Calculated properties

When Ba2ZnF6 [I4/mmm, no. 139] is calculated with r²SCAN, the unit cell volume is 271.3 Å³ and the number of formula units Z is 2. We ran r²SCAN on CdZn3S4 [P3m1] and found that its unit-cell volume is 167.5 Å³ and its number of formula units Z is 1. We ran OFR2 on PtCu3 [Pm-3m, no. 221] and found that its volume of the conventional unit cell is 49.24 Å³ and its number of atoms in the cell is 4. When MgHfO3 [Pna21, no. 33] is calculated with r²SCAN, the volume of the unit cell (Z = 4) is 219.8 Å³.